Simulation summary

We ran MS2 on SnGe4 (R3m) and found that its volume is 25.3 Å^3/atom.
We ran r2SCAN + SOC on hole-type charge carriers in Pd3PtS4 (P4_2/m) (remark: The undoped crystal's own electrons and holes change the coefficient by 10 μV/K or more up to 10¹⁹ per cm³ at 300 K, up to 10²⁰ at 600 K and up to 10²⁰ at 900 K, and the second set's often at heavier doping and lower temperature too. Those values, of which some even have their sign reversed, hang on the gap, and on giving electrons and holes the same relaxation time. r2SCAN usually makes a gap too narrow. HSE06 gives these bands a gap of 0.76 eV) and found that its thermopower at 600 K for a doping level of 1e+18 cm⁻³ is -11 μV K⁻¹, its thermopower at 600 K for a doping level of 1e+19 cm⁻³ is 12 μV K⁻¹, its thermopower at 600 K for a doping level of 1e+20 cm⁻³ is 162 μV K⁻¹ and its thermopower at 600 K for a doping level of 1e+21 cm⁻³ is 89 μV K⁻¹.
When Sc4AgAl3 (Pmmm) is calculated with DFT-r2SCAN, the bare plasma frequency ω_pl is 3.30 eV, the Fermi-surface rms average of v_F is 3.43 ×10⁵ m/s, the electrical resistivity times electron MFP is 17.9 ×10⁻¹⁶ Ω m², the smallest intraband plasma frequency is 2.82 eV, the maximum Drude plasma frequency is 3.79 eV and the ρλ along the most favorable axis is 15.1 ×10⁻¹⁶ Ω m².
We ran DFT-r2SCAN on half-Heusler NbIrSn and found that its highest longitudinal piezoelectric constant e is 1.15 C/m², its maximum longitudinal piezoelectric strain constant is 7.0 pC/N, its maximum shear piezoelectric coefficient d is 12.1 pC/N, its hydrostatic d coefficient magnitude is 0.0 pC/N, its maximum longitudinal g coefficient is 25.3 mV m/N and its largest electromechanical coupling k_t² is 1.7 %.
When CoNi2 (Pnma) is calculated with DFT-r2SCAN, the DOS(E_F) is 0.65 per eV per atom.
When Co2NiIr2Al5 (P1) (Cm order) is calculated with DFT-HSE06, the computed bandgap is 0.00 eV.
We ran DFT-r2SCAN on HfTi3N4 (Pm-3m) and found that its DOS(E_F) is 0.41 per eV per atom.
When HfNbF6 (Fm-3m) (+0.5% biaxial strain in the (111) plane) is calculated with r2SCAN-L, the electronic density of states near the Fermi level (within about 0.2 eV) is 1.387 states/eV per atom.
When RbLiSnCl6 (P312) (at 1 GPa) is calculated with r2SCAN+D3(BJ), the lowest q = 0 optical phonon frequency ν_opt (minus sign if imaginary) is 48.55 1/cm, the mean electronic dielectric constant ε_∞ is 2.686, the n_avg (long-wavelength limit, mean over directions) is 1.639 and the refractive index difference n_e − n_o is -0.068.
We ran r2SCAN+rVV10 on Na2ICl (R-3m) and found that its compression modulus is 23 GPa.
We ran DFT-HSE06 on a Mn atom occupying an In lattice site in Bi3In5S12 (C2/m) (site 4i at 0.4 0 0.01) and found that its E(5+/4+) - E_VBM is 0.46 eV, its E_CBM - E(5+/4+) is 1.63 eV, its E(4+/3+) - E_VBM is 0.57 eV and its E_CBM - E(4+/3+) is 1.53 eV.
We ran DFT-r2SCAN on TiAuGa (Immm) and found that its density of states at the Fermi energy including spin-orbit interaction is 0.45 per eV per atom.